Q: What does PBEsol+DMFT at 600 K, paramagnetic give for Ti3CO2 [#70]?
A: The mass enhancement by DMFT is 1.23, the electronic heat capacity coefficient γ by DMFT, per formula unit is 6.3 mJ/(mol K²), the instantaneous local moment by DMFT is 1.503 μB, the lasting local moment by DMFT is 0.11 μB and the paramagnet's gap by DMFT is 0.0 eV.

Task: estimate the PBEsol+DMFT at 600 K, paramagnetic result for Ti3ON3 [#217].
Answer: mass enhancement by DMFT 1.12, electronic heat capacity coefficient γ by DMFT, per formula unit 4.4 mJ/(mol K²), instantaneous local moment by DMFT 1.322 μB, lasting local moment by DMFT 0.05 μB and paramagnet's gap by DMFT 0.0 eV

Task: estimate the PBEsol+DMFT at 600 K, paramagnetic result for YNiO3 [#62].
Answer: mass enhancement by DMFT 2.83, electronic heat capacity coefficient γ by DMFT, per formula unit 13.4 mJ/(mol K²), largest instantaneous local moment along one axis by DMFT 1.38 μB, paramagnet's largest lasting local moment along one axis by DMFT 0.65 μB and paramagnet's gap by DMFT 0.0 eV